Mg2ScPd3 (space group P4/mmm) by vdW-DF-cx -> conventional cell volume 98.02 Å³, number of atoms in the cell 6
Tl2Ge2S3 (space group R-3m) by vdW-DF3-opt2 -> conventional cell volume (hexagonal axes, 21 atoms) 503.2 Å³
Sb2S3 (space group R-3m) by PBE+D3 -> volume of the conventional unit cell (hexagonal axes, 15 atoms) 366.1 Å³, volume per atom 24.41 Å³
Heusler Ru2MnGa (space group Fm-3m) by DFT-LDA -> unit cell volume (16 atoms) 201.6 Å³
TlCu2Te2 (space group I4/mmm) by r2SCAN+rVV10 -> conventional cell volume (10 atoms) 242.6 Å³
zinc telluride (space group P6422) by bond-order (force field) (remark: doubtful: it relaxed to a cell whose proportions differ from the given one's by over 8%) -> unit cell volume 147.8 Å³, number of formula units Z 3
K2AuCuTe2 (space group C2/m) by PET-OMat-S+D3(BJ) (machine-learned potential) -> volume of the conventional unit cell 406.1 Å³, number of formula units Z 2
Li3NdHo2Se6 (space group C2/m) by r2SCAN meta-GGA -> unit-cell volume 565.7 Å³, number of atoms in the cell 24
Zr3TiTa4Si4 (space group I4mm) by r2SCAN-L -> volume of the conventional unit cell 427.5 Å³, number of formula units Z 2
ordered MoSe1.5Te0.5 (space group P3m1) by PBE+D3(BJ) -> unit cell volume 124.6 Å³, number of atoms in the cell 6
CoNi2N (space group Cmmm) by r2SCAN meta-GGA -> unit cell volume 159.4 Å³, number of atoms in the cell 16
Nb5Si3H (space group I4/mcm) by r2SCAN meta-GGA -> unit cell volume 521.3 Å³, number of formula units Z 4